- CsBrCl (I4/mmm): r2SCAN+rVV10 shifted to the HSE06 gap calculated onset above band gap 0.00 eV, onset of direct absorption at 10 per μm 3.31 eV, direct absorption at 589 nm 0.00 per μm, efficiency of an ideal solar cell 0.5 μm thick by direct absorption 2.3 %
- VI2Br (C2/m): r2SCAN+U+rVV10 shifted to the HSE06 gap calculated onset above band gap 0.29 eV, onset of direct absorption at 10 per μm 1.92 eV, direct absorption at 589 nm 16 per μm, efficiency of an ideal solar cell 0.5 μm thick by direct absorption 24.0 %
- AgIrF5 (C2/c): r2SCAN shifted to the HSE06 gap calculated onset above band gap 0.07 eV, onset of direct absorption at 10 per μm 2.47 eV, direct absorption at 589 nm 0.00 per μm, efficiency of an ideal solar cell 0.5 μm thick by direct absorption 16.1 %
- YZr9O20 (P1): r2SCAN shifted to the HSE06 gap calculated onset above band gap 0.04 eV, direct absorption at 589 nm 0.00 per μm, efficiency of an ideal solar cell 0.5 μm thick by direct absorption 17.5 %
- CuAu-ordered GaAlAs2 (P-4m2): r2SCAN shifted to the HSE06 gap calculated onset above band gap 0.11 eV, onset of direct absorption at 10 per μm 2.92 eV, direct absorption at 589 nm 2.4 per μm, efficiency of an ideal solar cell 0.5 μm thick by direct absorption 21.5 %
- SrTa2N4 (Cmcm): r2SCAN shifted to the HSE06 gap calculated onset above band gap 0.32 eV, onset of direct absorption at 10 per μm 2.37 eV, direct absorption at 589 nm 4.3 per μm, efficiency of an ideal solar cell 0.5 μm thick by direct absorption 23.1 %
- AgFe2I2Br6 (P-1): r2SCAN+U+rVV10 shifted to the HSE06 gap calculated onset above band gap 0.00 eV, onset of direct absorption at 10 per μm 1.10 eV, direct absorption at 589 nm 22 per μm, efficiency of an ideal solar cell 0.5 μm thick by direct absorption 33.0 %
- IrBiAs (P21/c): r2SCAN shifted to the HSE06 gap calculated onset above band gap 0.25 eV, onset of direct absorption at 10 per μm 0.98 eV, direct absorption at 589 nm 42 per μm, efficiency of an ideal solar cell 0.5 μm thick by direct absorption 7.9 %